Computed values

formula; symmetry; case; method; result
orthorhombic BaF₂; -; Hᵢ center; HSE06; "(-1/+1) defect level above the top of the valence band 5.97 eV; (-1/+1) defect level below the bottom of the conduction band 3.15 eV"
MgCd₇O₈; P3m1, trigonal; Cl_O center, site 1b at 1/3 2/3 0.89; HSE06; "(0/+1) defect level above the top of the valence band 1.44 eV; (0/+1) defect level below the bottom of the conduction band 0.02 eV"